Crystal & Space group & Theory & Remark & Result \\
\hline
NiMnLaC$_{2}$ & I$\bar{4}$m2, No. 119 & r2SCAN & - & conventional cell volume (Z = 2) 124.1 Å³; volume per atom 12.41 Å³ \\
Sc$_{3}$LuS$_{4}$F$_{4}$ & I4mm, No. 107 & HISS+SOC & - & cell volume V 337.3 Å³; number of atoms in the cell 24 \\
ordered Sn$_{0.5}$Ge$_{0.5}$O$_{2}$ & Cmmm, No. 65 & r2SCAN & - & unit-cell volume 128.0 Å³; number of atoms in the cell 12 \\
rock-salt TmAs & Fm-3m & PBE & - & unit cell volume (Z = 4) 188.9 Å³; volume per atom 23.61 Å³ \\
K$_{3}$CsCl$_{4}$ & Cmmm, No. 65 & PBEsol & - & unit cell volume 530.8 Å³; number of formula units Z 2; volume per atom 33.18 Å³ \\
MgSrSi$_{4}$ & P6/mmm, No. 191 & HSE06 & - & unit cell volume 116.8 Å³; number of atoms in the cell 6 \\
In$_{5}$MgO$_{8}$ & F$\bar{4}$3m, No. 216 & MACE-MPA-0 (machine-learned potential) & - & volume of the unit cell 775.8 Å³; number of atoms in the cell 56; volume per atom 13.85 Å³ \\
Pt$_{2}$PdCo & P4/mmm, No. 123 & r2SCAN & - & cell volume (Z = 1) 56.84 Å³ \\
defect chalcopyrite In$_{2}$CdTe$_{4}$ & - & r2SCAN & - & conventional cell volume 509.2 Å³; number of atoms in the cell 14; volume per atom 36.37 Å³ \\
SrLu2O4 & Cmcm & PBEsol & - & unit cell volume 388.1 Å³; number of formula units Z 4 \\
FeMg$_{14}$LiO$_{16}$ & P4/mmm, No. 123 & PBEsol & - & unit cell volume (32 atoms) 297.7 Å³; volume per atom 9.302 Å³ \\
elpasolite-type N$_{2}$H$_{8}$NaAlF$_{6}$ & - & r2SCAN & - & unit cell volume (72 atoms) 585.4 Å³; volume per atom 8.130 Å³ \\
Ga$_{2}$In$_{2}$S$_{3}$Se & Cm, No. 8 & rVV10 & - & unit-cell volume 411.7 Å³; number of formula units Z 2 \\
ZnCuLa & Imma, No. 74 & r2SCAN & - & unit cell volume 235.4 Å³; number of atoms in the cell 12 \\
pyrite-type MnSe$_{2}$ & - & PBE+D3 & D3 may have made this false & volume of the conventional unit cell 223.3 Å³; number of atoms in the cell 12; volume per atom 18.61 Å³ \\
In$_{6}$GaN$_{2}$As$_{5}$ & R3m, No. 160 & PET-OMat-S (machine-learned potential) & - & volume of the unit cell (hexagonal axes, Z = 3) 1035 Å³ \\
CuCo$_{2}$Mg$_{3}$ & Cmmm, No. 65 & r2SCAN & - & unit cell volume (Z = 2) 166.2 Å³ \\
V$_{2}$Sr$_{2}$Ba$_{2}$O$_{9}$ & P6$_{3}$/m, No. 176 & PBE+U & - & volume of the conventional unit cell 486.6 Å³; number of formula units Z 2 \\
Mo$_{3}$CP & Cmcm, No. 63 & r2SCAN & - & conventional cell volume 255.4 Å³; number of atoms in the cell 20 \\
Zn$_{2}$Pb$_{2}$SSe$_{3}$ & R3m, No. 160 & LDA & - & unit cell volume (hexagonal axes, 24 atoms) 638.4 Å³ \\
HgCd$_{2}$Se$_{2}$Te & Cm, No. 8 & r2SCAN+D3(BJ)-ATM & - & cell volume (12 atoms) 367.9 Å³; volume per atom 30.65 Å³ \\
AgAu$_{5}$ & P$\bar{6}$2m, No. 189 & PBEsol & - & unit cell volume (Z = 1) 101.7 Å³; volume per atom 16.96 Å³ \\
TiW$_{5}$N$_{6}$ & P3m1, No. 156 & r2SCAN & - & unit cell volume (12 atoms) 140.8 Å³; volume per atom 11.74 Å³ \\
pyrite-type PbO$_{2}$ & - & r2SCAN & - & unit cell volume 154.6 Å³; number of atoms in the cell 12 \\
SnCsCO$_{3}$F & P$\bar{6}$m2, No. 187 & r2SCAN & - & cell volume (Z = 1) 122.8 Å³ \\
YOs & P63/mmc & MACE-MPA-0 (machine-learned potential) & - & unit cell volume (Z = 2) 95.75 Å³ \\
In3N2Sb & I-4m2 & WC & - & unit cell volume (Z = 2) 255.0 Å³ \\
μ-Fe$_{7}$Nb$_{6}$ & - & r2SCAN & - & volume of the unit cell (hexagonal axes, Z = 3) 564.7 Å³ \\
InCu2PSe4 & I-42m & PBEsol & - & cell volume V 373.4 Å³; number of atoms in the cell 16 \\
CaLi$_{3}$NaC$_{18}$As & P3m1, No. 156 & r2SCAN & - & cell volume 253.7 Å³; number of atoms in the cell 24 \\
Sr$_{4}$OF$_{6}$ & P4$_{2}$/nmc, No. 137 & r2SCAN & - & unit-cell volume 386.1 Å³; number of formula units Z 2; volume per atom 17.55 Å³ \\
SnInNb & P4/mbm, No. 127 & r2SCAN & - & unit cell volume (12 atoms) 287.4 Å³ \\